Simulation summary

Task: estimate the r2SCAN result for CaTiTeO6 [P312].
Answer: E_above_hull 0.0 meV atom⁻¹, cohesive energy of the solid 5.34 eV/atom, crystallographic density D$_x$ 4.48 g cm⁻³ and ΔH$_f$ (incl. SOC) -2.436 eV/atom

Task: estimate the r²SCAN+U result for CsCeZn$_2$Br$_8$ [R$\bar{3}$, No. 148].
Answer: E_above_hull 37 meV atom⁻¹ and crystallographic density D$_x$ 4.17 g cm⁻³

Q: What does r²SCAN+rVV10 give for CaCe$_2$Te$_4$ [I$\bar{4}$2d, No. 122]?
A: The E_above_hull is 21 meV atom⁻¹, the cohesive energy of the solid is 4.76 eV/atom, the crystallographic density D$_x$ is 6.28 g cm⁻³ and the ΔH$_f$ (incl. SOC) is -1.762 eV/atom.

Task: estimate the r2SCAN result for pyrochlore ytterbium pyrogermanate.
Answer: E_above_hull 0.0 meV atom⁻¹, cohesive energy of the solid 5.55 eV/atom, crystallographic density D$_x$ 8.44 g cm⁻³ and ΔH$_f$ (incl. SOC) -2.693 eV/atom

Q: What does r2SCAN give for YPdF$_7$ [P2$_1$/c, No. 14]?
A: The E_above_hull is 0.0 meV atom⁻¹, the cohesive energy of the solid is 4.39 eV/atom and the crystallographic density D$_x$ is 4.42 g cm⁻³.

Task: estimate the r²SCAN+rVV10 result for Rb$_3$CeAc$_2$Te$_6$ [C2/m, No. 12].
Answer: E_above_hull 3 meV atom⁻¹, cohesive energy of the solid 4.19 eV/atom, crystallographic density D$_x$ 5.34 g cm⁻³ and ΔH$_f$ (incl. SOC) -1.720 eV/atom

Task: estimate the r2SCAN result for La3BS6 [Cmc21].
Answer: E_above_hull 78 meV atom⁻¹, cohesive energy of the solid 5.53 eV/atom and crystallographic density D$_x$ 4.15 g cm⁻³

Task: estimate the r²SCAN+rVV10 result for C$_7$H$_{10}$B$_2$O$_5$ [P$\bar{1}$, No. 2].
Answer: E_above_hull 207 meV atom⁻¹, cohesive energy of the solid 5.03 eV/atom and crystallographic density D$_x$ 1.50 g cm⁻³

When DyCl3 (C2/m) is measured, the density is 3.67 g/cm³ (273 K).
Task: estimate the r²SCAN+rVV10 result for PuBr3-type dysprosium chloride (remark: 4f levels left out).
Answer: E_above_hull 0.0 meV atom⁻¹ and crystallographic density D$_x$ 4.76 g cm⁻³

In the lab, NH4I3 (Pnma) shows a density of 3.75 g/cm³ and a formation enthalpy of -216 kJ/mol (orthorhombic).
Q: What does r²SCAN+rVV10 give for NH$_4$I$_3$ [Pnma, No. 62]?
A: The E_above_hull is 0.0 meV atom⁻¹, the cohesive energy of the solid is 2.70 eV/atom, the crystallographic density D$_x$ is 3.97 g cm⁻³ and the ΔH$_f$ (incl. SOC) is -0.382 eV/atom.

Task: estimate the r2SCAN result for Cs$_3$RbZn$_2$Ge$_2$ [Pm, No. 6].
Answer: E_above_hull 1 meV atom⁻¹, cohesive energy of the solid 1.88 eV/atom and crystallographic density D$_x$ 4.18 g cm⁻³

Q: What does r²SCAN+rVV10 give for PbGa$_2$I$_6$ [R3, No. 146]?
A: The E_above_hull is 0.0 meV atom⁻¹, the cohesive energy of the solid is 2.59 eV/atom, the crystallographic density D$_x$ is 5.06 g cm⁻³ and the ΔH$_f$ (incl. SOC) is -0.568 eV/atom.

Q: What does r2SCAN give for TlBi$_2$NpO$_8$ [C2/m, No. 12]?
A: The E_above_hull is 106 meV atom⁻¹, the cohesive energy of the solid is 4.46 eV/atom, the crystallographic density D$_x$ is 8.55 g cm⁻³ and the ΔH$_f$ (incl. SOC) is -1.588 eV/atom.

Q: What does r2SCAN give for SnSi$_2$O$_6$ [C2/c, No. 15]?
A: The E_above_hull is 52 meV atom⁻¹, the cohesive energy of the solid is 5.88 eV/atom, the crystallographic density D$_x$ is 4.12 g cm⁻³ and the ΔH$_f$ (incl. SOC) is -2.583 eV/atom.

Q: What does r2SCAN give for LaPrZr$_2$O$_7$ [Imma, No. 74] (remark: 4f levels left out)?
A: The E_above_hull is 0.0 meV atom⁻¹ and the crystallographic density D$_x$ is 6.07 g cm⁻³.

Q: What does r²SCAN+rVV10 give for CuMgScTe3 [P21/m]?
A: The E_above_hull is 78 meV atom⁻¹, the cohesive energy of the solid is 3.83 eV/atom, the crystallographic density D$_x$ is 5.67 g cm⁻³ and the ΔH$_f$ (incl. SOC) is -0.873 eV/atom.

Q: What does r²SCAN+rVV10 give for NaAgSn2Br6 [R3]?
A: The E_above_hull is 39 meV atom⁻¹, the cohesive energy of the solid is 2.92 eV/atom, the crystallographic density D$_x$ is 4.44 g cm⁻³ and the ΔH$_f$ (incl. SOC) is -0.899 eV/atom.

Q: What does r²SCAN+U give for PuTiO$_3$Cl [C2/m, No. 12]?
A: The E_above_hull is 0.0 meV atom⁻¹ and the crystallographic density D$_x$ is 6.53 g cm⁻³.

Q: What does r2SCAN give for Cu$_2$GaAlSe$_4$ [I$\bar{4}$, No. 82]?
A: The E_above_hull is 1 meV atom⁻¹, the cohesive energy of the solid is 3.70 eV/atom and the crystallographic density D$_x$ is 5.16 g cm⁻³.

Q: What does r²SCAN+U give for CsAg$_2$PuBr$_6$ [P$\bar{1}$, No. 2]?
A: The E_above_hull is 30 meV atom⁻¹ and the crystallographic density D$_x$ is 4.71 g cm⁻³.

Q: What does r²SCAN+rVV10 give for Rb$_3$YAc$_2$Se$_6$ [C2/m, No. 12]?
A: The E_above_hull is 14 meV atom⁻¹, the cohesive energy of the solid is 4.62 eV/atom, the crystallographic density D$_x$ is 5.18 g cm⁻³ and the ΔH$_f$ (incl. SOC) is -2.060 eV/atom.

Q: What does r2SCAN give for Sr$_2$ZnMoN$_4$ [Pmmn, No. 59]?
A: The E_above_hull is 21 meV atom⁻¹, the cohesive energy of the solid is 4.58 eV/atom and the crystallographic density D$_x$ is 5.18 g cm⁻³.

Task: estimate the r²SCAN+rVV10 result for Y2PbAt2 [R-3m].
Answer: E_above_hull 0.0 meV atom⁻¹, crystallographic density D$_x$ 7.25 g cm⁻³, ΔH$_f$ (incl. SOC) -1.042 eV/atom and N(E$_F$) with SOC 0.13 per eV per atom

Q: What does r2SCAN give for CsNaGa$_2$H$_8$ [R$\bar{3}$, No. 148]?
A: The E_above_hull is 5 meV atom⁻¹, the cohesive energy of the solid is 2.39 eV/atom and the crystallographic density D$_x$ is 2.52 g cm⁻³.

Q: What does r²SCAN+U give for Na2NiHfO4 [P2/m]?
A: The E_above_hull is 40 meV atom⁻¹, the crystallographic density D$_x$ is 6.36 g cm⁻³ and the ΔH$_f$ (incl. SOC) is -2.458 eV/atom.

Task: estimate the r²SCAN+rVV10 result for K$_3$Pm$_2$TbS$_6$ [C2/m, No. 12] (remark: 4f levels left out).
Answer: E_above_hull 2 meV atom⁻¹ and crystallographic density D$_x$ 3.95 g cm⁻³

Q: What does r²SCAN+U give for LiCr$_2$AsO$_6$ [R3, No. 146]?
A: The E_above_hull is 29 meV atom⁻¹ and the crystallographic density D$_x$ is 4.91 g cm⁻³.

Q: What does r²SCAN+rVV10 give for Al2S2IBr [Cm]?
A: The E_above_hull is 35 meV atom⁻¹, the cohesive energy of the solid is 3.88 eV/atom, the crystallographic density D$_x$ is 3.19 g cm⁻³ and the ΔH$_f$ (incl. SOC) is -1.111 eV/atom.

Q: What does r2SCAN give for Sr4Bi3F17 [P1]?
A: The E_above_hull is 0.0 meV atom⁻¹, the cohesive energy of the solid is 4.65 eV/atom, the crystallographic density D$_x$ is 6.29 g cm⁻³ and the ΔH$_f$ (incl. SOC) is -3.366 eV/atom.

Task: estimate the r2SCAN result for K$_2$LiAsF$_6$ [Fm$\bar{3}$m, No. 225].
Answer: E_above_hull 76 meV atom⁻¹, cohesive energy of the solid 3.86 eV/atom and crystallographic density D$_x$ 3.33 g cm⁻³

Task: estimate the r²SCAN+rVV10 result for TlSbCl$_4$ [P2$_1$/c, No. 14].
Answer: E_above_hull 6 meV atom⁻¹, cohesive energy of the solid 2.88 eV/atom, crystallographic density D$_x$ 4.60 g cm⁻³ and ΔH$_f$ (incl. SOC) -1.110 eV/atom

Task: estimate the r²SCAN+rVV10 result for Ba(IO$_3$)F [P2$_1$/c, No. 14].
Answer: E_above_hull 0.0 meV atom⁻¹, cohesive energy of the solid 4.16 eV/atom, crystallographic density D$_x$ 5.58 g cm⁻³ and ΔH$_f$ (incl. SOC) -1.961 eV/atom